{"formula": "SnSiO4", "sg": "C2", "xc": "PET-OMAD-S (machine-learned potential)", "cell volume [Å³]": 434.3, "number of formula units Z": 4, "volume per atom [Å³]": 18.10}
{"formula": "Ba2Pt2Si", "sg": "Immm", "xc": "DFT (r2SCAN)", "cell volume (10 atoms) [Å³]": 255.4, "volume per atom [Å³]": 25.54}
{"formula": "Ba8Sn4S15", "sg": "Pca21", "xc": "PBE0", "cell volume [Å³]": 6357, "number of formula units Z": 8}
{"formula": "In4LiI5", "sg": "R-3m", "xc": "DFT (r2SCAN)", "cell volume (hexagonal axes, Z = 3) [Å³]": 1179}